Computed values

DFT-r2SCAN predicts that S₄SeTeY₄ (space group C2/m, #12) has an orientationally averaged effective hole mass (harmonic average) of 0.770 m0, a largest normal-mode wavenumber at the simulation cell's Brillouin-zone center of 321.3 1/cm and an energy relative to the composition-weighted average of Y₂S₂Se and Y₂S₂Te in their Immm forms of 11.99 meV per atom. DFT-HSE06 predicts that Al₅CoNbTi₃ (space group P4mm, #99) has an electronic DOS in a window of about ±0.2 eV centered on the Fermi energy of 0.383 states/eV per atom. r2SCAN shifted to the HSE06 gap + spin-orbit coupling predicts that Cl₄Cs₃F₃Pb₂ (space group Imm2, #44) has a static refractive index n(0) of 1.77, an ε_∞ of 3.14, an optical constant n at 589 nm of 1.83, a long-wavelength birefringence of 0.170, an optical birefringence at 589 nm of 0.224 and an Abbe's number of 15. PET-OMat-S (machine-learned potential) gives the (100) surface of MnCo5Ga2 (space group I4/mmm) (10.0 Å film) a surface energy of 1.70 J m-2. r2SCAN+rVV10 gives UH₄C₈O₆ (space group P-1, #2) an average Bader volume of U of 15.3 Å3, an average Bader volume of H of 6.0 Å3, an average Bader volume of C of 9.3 Å3 and an average Bader volume of O of 16.3 Å3. r2SCAN+rVV10 gives C₂₆H₃₁NO₃ (space group P1, #1) an elastic modulus c11 of 20.2 GPa, an elastic modulus c12 of 8.4 GPa, an elastic modulus c13 of 5.7 GPa, an elastic modulus c22 of 21.0 GPa, an elastic modulus c23 of 11.7 GPa and an elastic modulus c33 of 25.5 GPa. DFT-r2SCAN predicts that AsF₃O₄Sn₃ (space group R3, #146) has a static relative permittivity of 16.5. DFT-r2SCAN predicts that AlAsIn₄Sb₄ (space group Imm2, #44) (remark: without LO-TO splitting) has a highest-frequency Γ mode without LO–TO splitting of 310 1/cm. r2SCAN+rVV10 gives S₈Sr₃Y₄ (space group C2/m, #12) a calculated E_g of 0.00 eV. DFT-r2SCAN gives NiTi₁₂Zn₃ (space group P4/mmm, #123) a Ti-3d N(E_F) per eV per Ti atom of 1.10, a Ni-3d N(E_F) per eV per Ni atom of 0.62 and a Zn-3d N(E_F) per eV per Zn atom of 0.022. r2SCAN+U shifted to the HSE06 gap predicts that CrSiF6 (space group P-1) has a direct absorption edge (α = 1 μm⁻¹) of 4.20 eV, a calculated absorption onset relative to the band gap of 0.04 eV, a direct absorption edge (α = 10 μm⁻¹) of 9.35 eV, a direct optical absorption coefficient α at λ = 589 nm of 0.00 per μm and an ideal solar cell efficiency for a 0.5 μm thick absorber with direct absorption only of 0.0 %. r2SCAN+U+rVV10 predicts that cubic perovskite TlMnCl3 (space group Pm-3m) has an electron density-of-states effective mass of 0.92 m0, an effective density of states in the conduction band at 300 K of 2.2e+19 cm^-3, a separation between the lowest conduction band and the next one of the same spin of 0.43 eV, a m_h of 2.8 m0, a density-of-states mass m_d* for holes of 13 m0 and a 300 K effective density of valence-band states N_V of 1.2e+21 cm^-3. DFT-r2SCAN predicts that B₂BiLiO₆ (space group R-3, #148) has a calculated smallest same-k valence-to-conduction gap with SOC of 2.46 eV. r2SCAN+rVV10 with HSE06 band edges predicts that a Li dopant on a Zn site in MgSe₂Zn (space group P-4m2, #115) (remark: further charges may be stable) has a number of unpaired electrons per defect of charge 0 of 1 and a number of unpaired electrons per defect of charge -1 of 0.00. DFT-r2SCAN gives Al₂Sn₄Sr₃ (space group C2/m, #12) a N(E_F) with SOC of 0.08 per eV per atom. DFT-PBEsol gives a neutral As monovacancy (site 2 of 4) in As₄In₆PSb (space group P3m1, #156) (36-atom cell, from the pure elements) (remark: doubtful) an E_form of 2.30 eV. r2SCAN+rVV10 predicts that InSnSbSe (space group R3m) has a Drude plasma frequency of 0.93 eV, a root-mean-square Fermi velocity of 3.91 ×10⁵ m/s, a bulk resistivity × electron mean free path of 287 ×10⁻¹⁶ Ω m², a lowest Drude plasma frequency of 0.44 eV, an ω_p,max of 1.09 eV and a figure of merit ρλ along the optimal transport axis of 206 ×10⁻¹⁶ Ω m². r2SCAN+rVV10 shifted to the HSE06 gap predicts that Cs₃PmPr₂S₆ (space group C2/m, #12) (remark: 4f levels left out) has a direct absorption edge (α = 1 μm⁻¹) of 3.38 eV, a calculated absorption onset relative to the band gap of 0.38 eV, a direct absorption edge (α = 10 μm⁻¹) of 3.54 eV, a direct optical absorption coefficient α at λ = 589 nm of 0.00 per μm and an ideal solar cell efficiency for a 0.5 μm thick absorber with direct absorption only of 1.6 %. DFT-r2SCAN predicts that F₆InRu (space group R-3, #148) has a formation energy relative to the convex hull of 28 meV per atom, an atomization energy per atom of 4.05 eV per atom and a crystallographic density D_x of 5.10 g cm⁻³. r2SCAN+rVV10 predicts that AgCs₂S₈U₃ (space group Cm, #8) has a transport spin polarization of 100 %. DFT-r2SCAN gives AgRh₅Y₆ (space group Immm, #71) a silver electric field gradient (V_zz) of -0.61 ×10²¹ V/m² and a η of the EFG at Ag of 0.19. DFT-r2SCAN predicts that Ga₃Pd (space group Cmcm, #63) has a Pd 4d electron count per atom (filled states) of 9.2, a DOS-weighted average of E − E_F over occupied Pd 4d states of -4.17 eV, a Ga 4s electron count per atom (filled states) of 1.1, a DOS-weighted average of E − E_F over occupied Ga 4s states of -6.19 eV, a Ga 4p electron count per atom (filled states) of 1.9 and a DOS-weighted average of E − E_F over occupied Ga 4p states of -4.09 eV. DFT-r2SCAN predicts that GePd₅Si (space group P4/mmm, #123) has a mean atomic volume of 14.9 Å^3/atom. r2SCAN+rVV10 with HSE06 band edges predicts that 1L-Mo₀.₂₅W₀.₇₅Se₂/1L-PtTeSe (remark: this method failed a lab check: barrier for holes) has a valence band offset E_v(PtTeSe) − E_v(Mo₀.₂₅W₀.₇₅Se₂) of -0.258 eV. DFT-r2SCAN predicts that NpPu₃S₄ (space group Pm-3m, #221) has a shortest Np–S bond length of 2.84 angstrom and a shortest Pu–S bond length of 2.84 angstrom. DFT-HSE06 predicts that a 2D form of CdCl₆V₂ (space group C2/m, #12) (1 layer) (remark: not the ground state) has a surface EA of 2.87 eV. r2SCAN+rVV10 predicts that a random substitutional alloy of ZrS₁.₄₈₇O₀.₅₁₃ (space group P-3m1, #164) has a mean first-shell distance R for Zr–S pairs of 2.57 angstrom and a mean first-shell distance R for Zr–O pairs of 2.11 angstrom. PBEsol+DMFT predicts that manganese sulfide (space group P4₂/mnm, #136) (at 5 GPa) has a largest long-lived d-shell local moment in the paramagnetic state of 4.480 Bohr magnetons and a maximum instantaneous local moment of a d shell of 4.536 Bohr magnetons. rVV10 gives a 2D form of Hf₃Se₂ (space group I4/mmm, #139) (1 layer) a formation energy of -0.78 eV per atom. DFT-HSE06 predicts that BeCd₅S₃Te₃ (space group Cm, #8) has an onset of the high-absorption region (α ≥ 10/μm) of 3.212 eV, a reflectance R at λ = 589 nm of 21.99 %, an optical constant n at 589 nm of 2.762, an imaginary part of the refractive index at 589 nm of 0.099, an optical constant n at 193 nm of 2.245 and an imaginary part of the refractive index at 193 nm of 1.858. DFT-r2SCAN predicts that BBr₂C₂La₃ (space group Pnma, #62) has a DOS(E_F) of 0.16 per eV per atom. DFT-r2SCAN gives potassium bromate (space group R3m, #160) an α_e of 3.95, an electron polaron binding energy E_p of 132 meV, an electron polaron mass of 2.0 m0, a hole Fröhlich coupling constant of 5.64 and an effective longitudinal optical phonon frequency of 32 meV.